First-principles data

Q: What does r2SCAN+rVV10 give for a bilayer with PtS2 on top of ZrS3?
A: The interlayer binding energy is 16.1 meV/Å^2, the interlayer spacing is 3.34 Å and the interfacial dipole step ΔV is 0.0868 eV.

Task: estimate the r2SCAN+rVV10 result for MoS2 on PbI2.
Answer: interlayer binding energy 11.83 meV/Å^2, interlayer spacing 3.591 Å and interfacial dipole step ΔV 0.08 eV

Task: estimate the r2SCAN+rVV10 result for a bilayer with InOBr on top of SnSe2.
Answer: interlayer binding energy 10.3 meV/Å^2, interlayer spacing 3.51 Å and interfacial dipole step ΔV -0.0250 eV

Task: estimate the r2SCAN+rVV10 result for a bilayer with BiI3 on top of PtSeTe.
Answer: interlayer binding energy 10.83 meV/Å^2, interlayer spacing 3.838 Å and interfacial dipole step ΔV 0.004 eV